Computed values

HSE06 predicts that a complex of Mg substituting for Sc and F substituting for O in cubic scandia (remark: a level of F_O–Mg_Sc(-2) may be missing) has a binding energy of the complex for F(O)[1-] + Mg(Sc)[1-] -> (F(O)–Mg(Sc))[2-] (positive if bound) of -0.04 eV. r2SCAN predicts that RuO(SO4) [C2/c] has an electron effective mass along the c axis of 0.28 m0, a me* (⊥ bc) of 12 m0 and an electron effective mass along b of 19 m0. r2SCAN gives MgFe2NiC [#123] an average partial charge on magnesium by Bader partitioning of 1.57 e, an average partial charge on iron by Bader partitioning of 0.08 e, an average partial charge on nickel by Bader partitioning of -0.31 e and an average partial charge on carbon by Bader partitioning of -1.42 e. r2SCAN+U gives Fe-langasite Sr3Fe3NbSi2O14 (temp. 300 K) a third- to second-order force ratio F3/F2 in percent at classical thermal displacements of 16, a 100 × τ_4ph⁻¹/τ_total⁻¹ for heat-carrying modes of 18 and an off-diagonal contribution to lattice thermal conductivity in percent of 46.